DFT results

amorphous Se54.5As24Ge21.5 by HSE06 (remark: a learned potential made the glass) → theoretical band gap (tail states excluded) 2.18 eV
amorphous Se35.2As34Te19.8Si11 by HSE06 (remark: a learned potential made the glass) → theoretical band gap (tail states excluded) 2.008 eV
amorphous Se44.1Ge37Te18.9 by HSE06 (remark: a learned potential made the glass) → theoretical band gap (tail states excluded) 1.740 eV